First-principles data

Sc₂CaSi₂ [Pnma, orthorhombic] by r²SCAN => ρ 2.70 g/cm3, E_compound − E_competing phases 195 meV per atom, cohesive energy Ec 4.45 eV per atom, density of states at the Fermi level 0.34 per eV per atom
Nb₃TiLaBa₄O₁₅ [P3m1, trigonal] by r²SCAN => ρ 6.25 g/cm3
CuBi₃O₆ [Cmc2₁, orthorhombic] by r²SCAN => ρ 8.99 g/cm3
calcite-type indium borate by r²SCAN => ρ 5.50 g/cm3, E_compound − E_competing phases -90 meV per atom, cohesive energy Ec 5.71 eV per atom
Mn2CoPd [Fm-3m] by r²SCAN => ρ 8.49 g/cm3, E_compound − E_competing phases 121 meV per atom, cohesive energy Ec 4.07 eV per atom, density of states at the Fermi level 0.38 per eV per atom
AlB [R3̄m, rhombohedral] by r²SCAN => ρ 2.43 g/cm3, E_compound − E_competing phases 267 meV per atom, cohesive energy Ec 4.67 eV per atom, density of states at the Fermi level 0.23 per eV per atom
Co2FeAl [P4/mmm] by r²SCAN => ρ 7.30 g/cm3, E_compound − E_competing phases 34 meV per atom, cohesive energy Ec 4.79 eV per atom, density of states at the Fermi level 0.22 per eV per atom
VBO4 [I-4] by r²SCAN => ρ 2.48 g/cm3, E_compound − E_competing phases 17 meV per atom, cohesive energy Ec 6.19 eV per atom